DFT results

formula  symmetry  functional  result
CrPd  Pnma  r²SCAN  mean Cr Bader volume 11.6 Å3; mean Pd Bader volume 18.0 Å3
Y3In5O12  Ia-3d  r²SCAN  mean Y Bader volume 12.7 Å3; mean In Bader volume 13.5 Å3; mean O Bader volume 14.1 Å3
MgAu5As  P4/mmm  r²SCAN  mean Mg Bader volume 5.6 Å3; mean Au Bader volume 21.4 Å3; mean As Bader volume 17.6 Å3
Br2Cs2MnO6V2  Cmm2  r²SCAN+U  mean Cs Bader volume 37.2 Å3; mean Mn Bader volume 12.2 Å3; mean V Bader volume 7.9 Å3; mean O Bader volume 18.5 Å3; mean Br Bader volume 38.3 Å3
CdK2O4Zr  P2/m  r²SCAN  mean K Bader volume 17.7 Å3; mean Cd Bader volume 15.1 Å3; mean Zr Bader volume 10.4 Å3; mean O Bader volume 14.6 Å3
Mn2O5P  C2/c  r²SCAN+U  mean Mn Bader volume 9.5 Å3; mean P Bader volume 2.7 Å3; mean O Bader volume 13.7 Å3
CsMnI3  P63/mmc  r²SCAN+U+rVV10  mean Cs Bader volume 41.0 Å3; mean Mn Bader volume 13.2 Å3; mean I Bader volume 48.0 Å3
I6LiV2  C2  r²SCAN+U+rVV10  mean Li Bader volume 4.0 Å3; mean V Bader volume 12.4 Å3; mean I Bader volume 43.8 Å3
SrCoO3 (strontium cobaltite)  Cmc21  r²SCAN+U  mean Sr Bader volume 15.1 Å3; mean Co Bader volume 6.9 Å3; mean O Bader volume 11.7 Å3
AlGaIrRh  F-43m  r²SCAN  mean Rh Bader volume 17.6 Å3; mean Ir Bader volume 21.6 Å3; mean Ga Bader volume 10.1 Å3; mean Al Bader volume 4.6 Å3
α-platinum dioxide  P-3m1  r²SCAN+rVV10  mean Pt Bader volume 13.2 Å3; mean O Bader volume 10.4 Å3
La10O3Si8  P6/mmm  r²SCAN  mean La Bader volume 22.8 Å3; mean Si Bader volume 27.4 Å3; mean O Bader volume 14.1 Å3
NbRh2Zr6  C2/m  r²SCAN  mean Zr Bader volume 17.8 Å3; mean Nb Bader volume 24.7 Å3; mean Rh Bader volume 24.1 Å3
KNaThF6  P-3  r²SCAN  mean K Bader volume 18.6 Å3; mean Na Bader volume 8.9 Å3; mean Th Bader volume 16.0 Å3; mean F Bader volume 15.0 Å3
AuCa8Pt2  Cm  r²SCAN  mean Ca Bader volume 20.1 Å3; mean Pt Bader volume 59.1 Å3; mean Au Bader volume 57.5 Å3
O5PW  P212121  r²SCAN+U  mean W Bader volume 9.7 Å3; mean P Bader volume 2.7 Å3; mean O Bader volume 15.9 Å3
NpRb3Te6U2  C2/m  r²SCAN+rVV10  mean Rb Bader volume 29.9 Å3; mean U Bader volume 24.9 Å3; mean Np Bader volume 24.3 Å3; mean Te Bader volume 50.6 Å3
F3MoO2Rb  Imma  r²SCAN  mean Rb Bader volume 27.4 Å3; mean Mo Bader volume 9.0 Å3; mean O Bader volume 18.3 Å3; mean F Bader volume 15.0 Å3
cubic perovskite BaFeO3  -  r²SCAN+U  mean Ba Bader volume 19.8 Å3; mean Fe Bader volume 7.1 Å3; mean O Bader volume 11.7 Å3
AuOSc3  I4/mcm  r²SCAN  mean Sc Bader volume 11.3 Å3; mean Au Bader volume 36.9 Å3; mean O Bader volume 12.0 Å3
AgLiNa2Se2  Ibam  r²SCAN  mean Na Bader volume 9.9 Å3; mean Li Bader volume 3.6 Å3; mean Ag Bader volume 21.2 Å3; mean Se Bader volume 40.2 Å3
ordered ZnGe0.5Si0.5P2  I-4  r²SCAN  mean Zn Bader volume 14.3 Å3; mean Ge Bader volume 16.4 Å3; mean Si Bader volume 8.8 Å3; mean P Bader volume 25.3 Å3
Ag4Y3Zn2  Amm2  r²SCAN  mean Y Bader volume 16.5 Å3; mean Ag Bader volume 25.2 Å3; mean Zn Bader volume 20.1 Å3
Ge3Pt2W  Pmc21  r²SCAN  mean W Bader volume 15.5 Å3; mean Pt Bader volume 18.9 Å3; mean Ge Bader volume 14.1 Å3